## Ca$_2$MgCoRh (C2/c)
optB88-vdW results
remark: another spin order may be lower
net magnetic moment: 1.05 μB/formula unit

## Ta$_3$W$_2$C$_4$ (P-3m1)
r²SCAN results
net magnetic moment: 0.00 μB/formula unit

## ZrMn4Al8 (I4/mmm)
GGA-PBE results
net magnetic moment: 0.00 μB/formula unit

## MnAs$_2$F$_{12}$ (I-42d)
r²SCAN results
remark: other calculations of this phase find no net moment
net magnetic moment: 5.00 μB/formula unit

## Na$_2$Cd(CO$_3$)$_2$ (R-3)
HSE06+D3 results
net magnetic moment: 0.00 μB/formula unit

## Li$_5$CrS$_3$ (P4/nmm)
r²SCAN results
net magnetic moment: 0.00 μB/formula unit

## ZrCd (P4/mmm)
r²SCAN results
remark: the magnetic order is undecided
net magnetic moment: 0.00 μB/formula unit

## CaNi$_4$Si$_4$ (I4/m)
r²SCAN results
net magnetic moment: 0.00 μB/formula unit

## InSnF3 (P4mm)
r2SCANh results
net magnetic moment: 0.00 μB/formula unit

## Hf2Sn3Ta2O12 (R3m)
r2SCAN+rVV10 results
net magnetic moment: 0.00 μB/formula unit

## CaPd$_2$O$_4$ (I4$_1$/a)
r²SCAN results
net magnetic moment: 1.39 μB/formula unit

## MoPbO$_2$ (C2/m)
r2SCAN+rVV10 results
net magnetic moment: 0.00 μB/formula unit

## Ga$_2$SiSe (I-42d)
HSE results
net magnetic moment: 0.00 μB/formula unit

## Li$_2$ReBr$_6$ (P-31m)
r2SCAN+rVV10 results
net magnetic moment: 0.00 μB/formula unit

## KLi$_2$VTe$_4$ (I-42m)
r2SCAN+rVV10 results
net magnetic moment: 0.00 μB/formula unit

## LaNbO$_4$ (lanthanum niobate) (P2$_1$/c)
r²SCAN results
net magnetic moment: 0.00 μB/formula unit